DFT results

1. trigonal Te: PET-OMat-S+D3(BJ) (machine-learned potential) cell volume V (3 atoms) 98.26 Å³
2. As2Te3 in P21/c, no. 14: r²SCAN+rVV10 cell volume V 616.8 Å³, number of formula units Z 4
3. V6Na3N11 in P4bm, no. 100: PET-MAD-S 1.6 (machine-learned potential) cell volume V 567.5 Å³, number of atoms in the cell 40
4. Ti3Zr3Ge2P in P-62m, no. 189: mBEEF cell volume V 155.6 Å³, number of atoms in the cell 9
5. Li4K4Te3S in I4mm, no. 107: DFT (PBEsol) cell volume V 654.8 Å³, number of formula units Z 2, volume per atom 27.28 Å³
6. MoCrMn4 in F-43m: DFT (r2SCAN) cell volume V (Z = 4) 331.0 Å³
7. Cu4Au4Ge in I4/mmm, no. 139: HSE12s cell volume V (Z = 2) 275.4 Å³, volume per atom 15.30 Å³
8. AgNbN2 in R-3m: r²SCAN+rVV10 cell volume V (hexagonal axes) 160.1 Å³, number of formula units Z 3
9. InGa2AlP4 in P3m1: DFT (PBEsol) cell volume V 171.6 Å³, number of formula units Z 1, volume per atom 21.45 Å³
10. Cr8O21 in P-1, no. 2: hybrid DFT (HSE06) cell volume V (29 atoms) 431.8 Å³
11. Sn2Nb5Ta in P-4m2, no. 115: DFT (r2SCAN) cell volume V 149.0 Å³, number of formula units Z 1, volume per atom 18.63 Å³
12. zero-dimensional perovskite Cs4PbBr6 in R-3c: PBE+D3 cell volume V (hexagonal axes, Z = 6) 2828 Å³
13. CsKMgSe2 in P-4m2: MACE-MPA-0 (machine-learned potential) cell volume V (Z = 1) 179.8 Å³
14. AgCs2BSe4 in P-1, no. 2: r²SCAN+rVV10 cell volume V (Z = 2) 502.2 Å³
15. Ir4Mn3SrO12 in Im-3, no. 204: PBE+U cell volume V (40 atoms) 451.6 Å³
16. YRbO2 in R-3m, no. 166: r²SCAN+rVV10 cell volume V (hexagonal axes, Z = 3) 202.3 Å³